DFT results

Cd<sub>5</sub>SeTe<sub>4</sub> in R3m by PET-OMat-S (machine-learned potential) => volume of the conventional unit cell (hexagonal axes) 1051 Å³, number of formula units Z 3, volume per atom 35.02 Å³
BaMg<sub>2</sub>Bi<sub>2</sub> in P-3m1 by GGA-PBE => unit-cell volume 174.5 Å³, number of atoms in the cell 5
LiCo<sub>3</sub>Ga<sub>4</sub> in Pmmm by r²SCAN => cell volume 96.96 Å³, number of formula units Z 1
Hf4RhAg in P4/mmm by LDA => volume of the conventional unit cell 111.0 Å³, number of atoms in the cell 6, volume per atom 18.51 Å³
BaRh2Sb2 in P4/nmm by r²SCAN => cell volume V (Z = 2) 232.3 Å³
Al5P2As3 in I-4m2 by r²SCAN => unit cell volume 438.4 Å³, number of formula units Z 2
LiBaInCl<sub>6</sub> in P312 by GGA-PBEsol => conventional cell volume (Z = 1) 246.0 Å³, volume per atom 27.33 Å³
K<sub>2</sub>NaScAs<sub>2</sub> in Ibam by r2SCAN+rVV10 => unit cell volume (Z = 4) 693.8 Å³, volume per atom 28.91 Å³